Computed values

| formula | symmetry | theory | unit cell volume [Å³] | number of atoms in the cell | volume per atom [Å³] |
|---|---|---|---|---|---|
| BaPbSr2Hf2S8 | Amm2 | HSE06 hybrid DFT | 735.6 | 28 | 26.27 |